Computed values

InCu2Sn4 (R-3m) by PET-OMat-S (machine-learned potential) => unit-cell volume (hexagonal axes, 21 atoms) 498.1 Å³
SrWF5 (C2/c) by r2SCAN+U => volume of the unit cell 494.8 Å³, number of formula units Z 4
SrCaNi5Zn5 (Cmm2) by MACE-MPA-0 (machine-learned potential) => unit cell volume (Z = 2) 383.9 Å³
Zr2HfC2N (P-3m1) by OFR2 => unit-cell volume 74.49 Å³, number of formula units Z 1
ordered ScRu2Ga0.5In0.5 (P4/mmm) by vdW-DF2 => volume of the conventional unit cell 136.9 Å³, number of atoms in the cell 8
BaPtTeS6 (P-31m) by PET-OMat-S (machine-learned potential) => conventional cell volume (Z = 2) 493.1 Å³
BeZn3S4 (I-42m) by DFT-HSE06 => volume of the conventional unit cell (16 atoms) 294.0 Å³
V4CoRu3 (Im-3m) by r2SCAN+rVV10 => cell volume (16 atoms) 208.3 Å³
BiSn (Fm-3m) by vdW-DF-C09 => unit cell volume (8 atoms) 250.4 Å³
ZrIr2Sn (Cmcm) by DFT-PBEsol => unit cell volume 282.9 Å³, number of formula units Z 4, volume per atom 17.68 Å³
Nb2Co2GaAs (I-42d) by DFT-r2SCAN => volume of the unit cell 364.3 Å³, number of formula units Z 4, volume per atom 15.18 Å³
PbNb5Se8 (C2/m) by DFT-r2SCAN => cell volume V (28 atoms) 591.9 Å³
ordered Sc0.25Al0.75N (R3m) by PET-MAD-S 1.6 (machine-learned potential) => unit-cell volume (hexagonal axes, 24 atoms) 273.7 Å³
Cd2Fe3Ge (R-3m) by DFT-PBEsol => volume of the conventional unit cell (hexagonal axes) 258.1 Å³, number of atoms in the cell 18
SnIn4S7 (P-3m1) by rVV10 => cell volume 282.1 Å³, number of atoms in the cell 12
BaSrCdB2O6 (Cm) by SCAN+rVV10 => unit-cell volume (Z = 2) 283.7 Å³
MnCr6Al6 (Immm) by PET-OMat-S (machine-learned potential) => unit-cell volume 366.5 Å³, number of atoms in the cell 26, volume per atom 14.10 Å³
Sc2Ta2N (R-3m) by DFT-r2SCAN => unit cell volume (hexagonal axes) 247.0 Å³, number of atoms in the cell 15
Mg3ScN3 (R-3) by DFT-r2SCAN => volume of the conventional unit cell (hexagonal axes, 42 atoms) 510.3 Å³
TiMnCo4Ge2 (I4_1/amd) by DFT-r2SCAN => unit cell volume (32 atoms) 380.5 Å³
Ti4MoC4N (R-3m) by DFT-r2SCAN => conventional cell volume (hexagonal axes, Z = 3) 300.3 Å³, volume per atom 10.01 Å³
perovskite praseodymium scandate by BLYP => volume of the conventional unit cell (Z = 4) 275.8 Å³
InAlP2 (P-6m2) by PET-OMat-S (machine-learned potential) => cell volume V 90.65 Å³, number of formula units Z 1, volume per atom 22.66 Å³
CdZn3S3Te (P3m1) by PET-MAD-S 1.6 (machine-learned potential) => unit cell volume 185.4 Å³, number of formula units Z 1, volume per atom 23.17 Å³